Computed values

## tetragonal Pd₃Al intermetallic [I4/mmm]
PET-OMAD-S (machine-learned potential) results
bulk modulus: 177 GPa

## trigonal Ti₆ON [P3̄1c]
r2SCAN results
bulk modulus: 166 GPa

## rhombohedral cadmium titanium bromide CdTiBr₆ [R3̄]
HSE06 results
bulk modulus: 21 GPa

## triclinic AgPdC₂O₆ [P1̄]
r2SCAN results
bulk modulus: 84 GPa

## La2MnScS5 [Cmc21]
r2SCAN results
bulk modulus: 74 GPa

## tetragonal TiRuPtAl intermetallic [I4̄m2]
SevenNet-0 (machine-learned potential) results
remark: doubtful: it relaxed to a cell whose proportions differ from the given one's by over 8%
bulk modulus: 200 GPa

## orthorhombic iron aluminum germanide Fe₃Al₂Ge₄ [Cmcm]
PBEsol results
bulk modulus: 163 GPa

## LaPt2CuZn [I-4m2]
r2SCAN results
bulk modulus: 121 GPa

## rhombohedral tantalum niobium germanide TaNb₆Ge [R3̄m]
r2SCAN results
bulk modulus: 180 GPa

## TiFe [Pm-3m]
revPBE results
bulk modulus: 185 GPa

## tetragonal ZrTi₂Ir₃ intermetallic [P4/mmm]
r2SCAN results
bulk modulus: 226 GPa

## triclinic La(H₂PO₂)₃·H₂O [P1̄]
r2SCAN+rVV10 results
bulk modulus: 26 GPa

## trigonal copper cobalt chromium oxide Cu₂CoCrO₄ [P3̄m1]
r2SCAN+U results
bulk modulus: 183 GPa

## orthorhombic Al₂GaP₂As [Imm2]
PET-OMAD-S (machine-learned potential) results
bulk modulus: 76 GPa

## angelellite (Fe4O3(AsO4)2) [P-1]
r2SCAN+U results
bulk modulus: 131 GPa

## triclinic hafnium sulfide Hf₁₃S₂₄ [P1̄]
r2SCAN results
bulk modulus: 44 GPa

## monoclinic Bi₃InSTe₅ [Cm]
r2SCAN+rVV10 results
bulk modulus: 24 GPa

## orthorhombic strontium palladium phosphide Sr₃Pd₂P₃ [Cmcm]
r2SCAN results
bulk modulus: 68 GPa

## Sr3InO [C2/c]
r2SCAN+rVV10 results
bulk modulus: 29 GPa

## orthorhombic Mg₃HfTi₂Ni₆ intermetallic [Cmmm]
MACE-MPA-0 (machine-learned potential) results
bulk modulus: 89 GPa

## MgHgSn2As4 [I-4]
r2SCAN+rVV10 results
bulk modulus: 56 GPa

## orthorhombic La₃Mg₂Ga₉ intermetallic [Immm]
PBEsol results
bulk modulus: 69 GPa

## Hf2GaGe3 [Amm2]
r2SCAN results
bulk modulus: 122 GPa

## tetragonal yttrium magnesium antimonide YMgSb [I4/mmm]
r2SCAN+rVV10 results
bulk modulus: 67 GPa

## trigonal La₃Tl₂Ga intermetallic [P3̄m1]
PET-MAD-S 1.6 (machine-learned potential) results
bulk modulus: 48 GPa

## tetragonal lanthanum niobium germanide LaNb₂Ge₂ [I4/mmm]
r2SCAN results
bulk modulus: 118 GPa

## Hg5Se3Te2 [R3m]
MACE-MPA-0 (machine-learned potential) results
bulk modulus: 38 GPa

## tetragonal ZrTi₂Al₄ intermetallic [I4/mmm]
r2SCAN results
bulk modulus: 117 GPa

## tetragonal TaVIr₆Al₄ intermetallic [I4/mmm]
PET-MAD-S 1.6 (machine-learned potential) results
bulk modulus: 222 GPa

## tetragonal barium ruthenium nitride Ba₂RuN₂ [I4/mmm]
r2SCAN results
bulk modulus: 61 GPa

## monoclinic strontium cadmium iridium oxide Sr₂CdIrO₆ [P2₁/c]
r2SCAN results
bulk modulus: 133 GPa

## monoclinic Ni₃GaAl intermetallic [C2/m]
r2SCAN results
bulk modulus: 186 GPa